Calculated properties

1. Zn3Be3P4 [P-43m]: r²SCAN volume of the conventional unit cell 153.8 Å³, number of atoms in the cell 10
2. TiAg4Se4 [I-42m]: GGA-PBEsol volume of the conventional unit cell 429.0 Å³, number of formula units Z 2
3. Al2CaSe4 [I422]: r²SCAN volume of the conventional unit cell 355.5 Å³, number of atoms in the cell 14
4. Al2InGaAsSb3 [Amm2]: AM05 volume of the conventional unit cell 464.4 Å³, number of formula units Z 2
5. cubic fluorite SnO2: GGA-PBE volume of the conventional unit cell (12 atoms) 136.5 Å³
6. LiMgGaAlPbBi [P3m1]: r²SCAN volume of the conventional unit cell (Z = 1) 147.1 Å³
7. RbCaF3 [Pm-3m]: RPBE volume of the conventional unit cell (Z = 1) 98.00 Å³, volume per atom 19.60 Å³
8. Ti2ScKO6 [Fm-3m]: r²SCAN volume of the conventional unit cell (Z = 4) 453.4 Å³
9. LiBrF6 [R-3]: vdW-DF-C09 (remark: doubtful: it relaxed to a cell whose proportions differ from the given one's by over 8%) volume of the conventional unit cell (hexagonal axes) 321.2 Å³, number of formula units Z 3
10. CaIn2Se4 [Cccm]: r2SCAN+rVV10 volume of the conventional unit cell (Z = 4) 765.2 Å³
11. AgTlSe [P-62m]: r2SCAN+rVV10 volume of the conventional unit cell (Z = 3) 215.1 Å³, volume per atom 23.90 Å³
12. Cs2Pd3PtSe6 [R-3m]: r²SCAN volume of the conventional unit cell (hexagonal axes, Z = 3) 1031 Å³
13. Hf3GaN [Cmcm]: r²SCAN volume of the conventional unit cell 325.8 Å³, number of formula units Z 4
14. hcp Li [P63/mmc]: LDA volume of the conventional unit cell 37.11 Å³, number of atoms in the cell 2
15. UBi2O6 [P-3m1]: GGA-PBEsol volume of the conventional unit cell (9 atoms) 123.4 Å³, volume per atom 13.71 Å³
16. MgZnSiO4 [Imma]: MACE-MPA-0 (machine-learned potential) volume of the conventional unit cell 278.5 Å³, number of formula units Z 4, volume per atom 9.948 Å³
17. Sn4CaTe5 [C2/m]: r²SCAN volume of the conventional unit cell 652.8 Å³, number of atoms in the cell 20
18. Rb2RaH4 [I-42d]: GGA-PBEsol volume of the conventional unit cell 601.4 Å³, number of atoms in the cell 28
19. AlAuLa [C2/m]: MACE-MPA-0 (machine-learned potential) volume of the conventional unit cell 302.4 Å³, number of formula units Z 4
20. SnCuBaGe2 [I4mm]: GGA-PBEsol volume of the conventional unit cell (Z = 2) 224.4 Å³, volume per atom 22.44 Å³
21. HfBa2GeO6 [Fm-3m]: r²SCAN volume of the conventional unit cell (40 atoms) 524.0 Å³
22. Ni5PtB6 [Cm]: PET-OMat-S (machine-learned potential) volume of the conventional unit cell (Z = 2) 224.5 Å³
23. IrLiRbCl6 [P-31m]: PET-OMat-S (machine-learned potential) volume of the conventional unit cell 505.6 Å³, number of atoms in the cell 18
24. MoNaSO [R3m]: GGA-PBEsol volume of the conventional unit cell (hexagonal axes, 12 atoms) 160.6 Å³
25. Ti7CN6 [R-3m]: GGA-PBE volume of the conventional unit cell (hexagonal axes) 406.4 Å³, number of atoms in the cell 42
26. RhY3Te4 [R3m]: r2SCAN+rVV10 volume of the conventional unit cell (hexagonal axes) 739.4 Å³, number of atoms in the cell 24
27. Ca2AgSb [Fm-3m]: PET-MAD-S 1.6+D3(BJ) (machine-learned potential) volume of the conventional unit cell 416.9 Å³, number of atoms in the cell 16
28. MnV2O7 [P21]: r2SCAN+U volume of the conventional unit cell 283.8 Å³, number of atoms in the cell 20
29. CsRb2MgBr5 [Immm]: r²SCAN volume of the conventional unit cell (18 atoms) 672.0 Å³
30. W [Im-3m]: GFN1-xTB (tight binding) volume of the conventional unit cell 34.16 Å³, number of atoms in the cell 2
31. WS3 [Pm-3m]: LDA volume of the conventional unit cell (Z = 1) 98.13 Å³
32. Th2RbSe6 [Immm]: r2SCAN+rVV10 volume of the conventional unit cell (Z = 2) 542.0 Å³, volume per atom 30.11 Å³